Calculated properties

1. AgS [Cmcm]: r2SCAN unscreened plasma energy of free electrons 3.08 eV, least unscreened plasma energy over polarisations 0.89 eV, lowest plasmon 1.81 eV, width of clear window above plasmon 0.00 eV, sunlight absorbed by an opaque piece 63 %, daylight through a 10 nm film 76 %
2. (110) Cs3Co(NO2)6 surface [Fm-3], terminated by O (out of N2O), with 2 O, 2 N (out of N2O) and O beneath: r²SCAN+U outer atoms move out from slab middle (O) -0.14 Å
3. Si11As6H6F4 [P3]: r2SCAN computed least direct gap 2.49 eV
4. Y2NiAu3Al4 [P-4m2]: r2SCAN electrons per atom (filled shells, Y 4d) 2.1, band centre from the Fermi level (filled shells, Y 4d) -2.32 eV, electrons per atom (filled shells, Ni 3d) 8.9, band centre from the Fermi level (filled shells, Ni 3d) -1.72 eV, electrons per atom (filled shells, Au 5d) 9.5, band centre from the Fermi level (filled shells, Au 5d) -5.80 eV
5. Fe4Pd3Pt2 [Imm2]: HSE06 (remark: doubtful: it includes the strain energy of another functional's geometry) energy of mixing from Fe4Pd5 and Fe4Pt5 in the I4/mmm structure -25.30 meV/atom
6. ScIr2Zn [P4/mmm]: r2SCAN bulk modulus 201 GPa
7. Yb(OH)3 [R-3]: r2SCAN energy of formation -1.9 eV/atom
8. LaIrSbO [P4/nmm]: r2SCAN colour CIELAB (L*) 71, colour CIELAB (a*) -5, colour CIELAB (b*) 10, colour CIELAB (C*) 11
9. Cs3La2CeTe6 [C2/m]: r²SCAN+rVV10 shifted to the HSE06 gap refractive index at long wavelengths 2.23, electronic permittivity 4.96, refractive index at 589 nm 2.35, birefringence at long wavelengths 0.089, birefringence at 589 nm 0.119, onset of direct absorption at 1 per μm 3.58 eV
10. (001) SnWO4 surface [P21/c]: r2SCAN surface energy 0.2 J/m2
11. ceria (CeO2) [Fm-3m], on the r2SCAN structure: r²SCAN with spin-orbit coupling, by independent particles and with the shift to HSE06's gap, at long wavelengths refractive index 2.39, birefringence 0.000; vs lab value: refractive index 2.33 (mean index)
12. Ag2HgGeO4 [Fmm2]: r²SCAN + spin-orbit coupling (remark: The undoped crystal's own electrons and holes change the coefficient by 10 μV/K or more up to 10²¹ per cm³ at 300 K, up to 10²¹ at 600 K and up to 10²¹ at 900 K, and the second set's often at heavier doping and lower temperature too. Those values, of which some even have their sign reversed, hang on the overlap, and on giving electrons and holes the same relaxation time. r2SCAN can close a real gap. HSE06 gives these bands a gap of 0.81 eV) undoped Seebeck coefficient (300 K) -20 μV/K, undoped Seebeck coefficient (600 K) -47 μV/K, undoped Seebeck coefficient (900 K) -64 μV/K
13. (110) MoMnAs surface [F-43m], thickness t = 11.9 Å: LDA work function 4.5 eV
14. Cd3Zn3SeTe5 [P1], Ag replacing Cd (site 2 of 3), substitution level 1/6: r2SCAN lattice constant a 4.378 Å, lattice constant b 7.649 Å, lattice constant c 11.75 Å, mean distance from the doped site to its 4 nearest neighbours 2.733 Å, change in volume per atom -1.266 %
15. BaZrO3 (100) (Pm-3m) contacted by Sb (01-15) (R-3m): r²SCAN+rVV10 with HSE06 band edges (remark: this method failed a lab check: a barrier's change between two metals on one substrate) electron barrier 2.36 eV, hole barrier 2.32 eV
16. Tl3PaF7 [Cm]: HSE06 computed least direct gap 2.00 eV
17. Al(OH)2I·2H2O [C2/c]: r²SCAN+rVV10 elastic constant (C11) 57.6 GPa, elastic constant (C12) 11.8 GPa, elastic constant (C13) 26.2 GPa, elastic constant (C22) 22.9 GPa, elastic constant (C23) 17.3 GPa, elastic constant (C33) 52.1 GPa
18. SrMgSnSe4 [Fdd2]: LDA computed least direct gap 1.76 eV
19. SrNi2S4 [P21/m]: HSE06 computed least direct gap 1.94 eV, computed band gap with spin-orbit coupling 1.86 eV
20. Lu-123 (Ba2LuCu3O7): HSE06 sizes of the largest moments within atomic spheres (Cu) 0.66 μB
21. Ti12FeCo3 [C2/m]: r2SCAN shortest distance from Fe to its first shell of neighbours 2.494 Å, longest distance from Fe to its first shell of neighbours 2.674 Å
22. Ba2Zn7F18 [P-1], negative charge carriers (e⁻): HSE06 + spin-orbit coupling Seebeck coefficient at 300 K (doping 1e+18 per cm³) -402 μV/K, Seebeck coefficient at 300 K (doping 1e+19 per cm³) -211 μV/K, Seebeck coefficient at 300 K (doping 1e+20 per cm³) -67 μV/K
23. YbGa2Se4 [Cccm]: r²SCAN+rVV10 states at the Fermi level per eV per atom of its element (Yb 5d) 0.002, states at the Fermi level per eV per atom of its element (Yb 4f) 1.38, states at the Fermi level per eV per atom of its element (Ga 4s) 0.002, states at the Fermi level per eV per atom of its element (Ga 4p) 0.001, states at the Fermi level per eV per atom of its element (Se 4p) 0.002
24. La3NbO4Se2F2 [Pnma]: r2SCAN elastic constant (C44) 57.9 GPa, elastic constant (C55) 34.7 GPa, elastic constant (C66) 58.8 GPa